Simulation summary

As$_{3}$S$_{6}$Sc [C2/m, #12] by r2SCAN+rVV10 -> net moment per formula unit 0.00 μB
FLi$_{2}$MnO$_{2}$ [Cc, #9] by DFT-PBEsol (remark: another spin order may be lower) -> net moment per formula unit 4.00 μB
AgBSe$_{2}$ [I$\bar{4}$2d, #122] by DFT-r2SCAN -> net moment per formula unit 0.00 μB
Li5Te2I [P3m1] by HSEsol -> net moment per formula unit 0.00 μB
Fe3Mn2Pt4Ag3 [P2/m] by DFT-PBEsol (remark: another spin order may be lower) -> net moment per formula unit 11.28 μB
MgSnY [P$\bar{6}$2m, #189] by DFT-r2SCAN -> net moment per formula unit 0.86 μB
Fe$_{3}$NiSi$_{4}$ [R3, #146] by AM05 -> net moment per formula unit 1.97 μB
CuI$_{6}$Rb$_{2}$V [C2, #5] by r2SCAN+U+rVV10 -> net moment per formula unit 2.0 μB
CrF$_{6}$Sr [R$\bar{3}$, #148] by r2SCAN+U -> net moment per formula unit 2.0 μB
CoZn [P4/nmm] by DFT-r2SCAN -> net moment per formula unit 1.8 μB
Hf11Nb5N16 [Cm] by DFT-r2SCAN -> net moment per formula unit 0.00 μB
AuO$_{2}$Pd [Pmmm, #47] by DFT-r2SCAN -> net moment per formula unit 0.00 μB